r²SCAN predicts that LiFe6Ge5 (space group R-3m) has a worst-axis resistivity scaling figure of merit ρ0 × λ of 41.6 ×10⁻¹⁶ Ω m² and a spin polarization of the current of -18 %.
r²SCAN gives AlB4Nb (space group No. 191) a worst-axis resistivity scaling figure of merit ρ0 × λ of 24.6 ×10⁻¹⁶ Ω m².
r²SCAN predicts that Sr2ZnSi2 (space group C2/m) has a worst-axis resistivity scaling figure of merit ρ0 × λ of 105 ×10⁻¹⁶ Ω m² and a spin polarization of the current of 28 %.
r²SCAN gives Cu2Ge3Hf3 (space group No. 63) a worst-axis resistivity scaling figure of merit ρ0 × λ of 22.5 ×10⁻¹⁶ Ω m².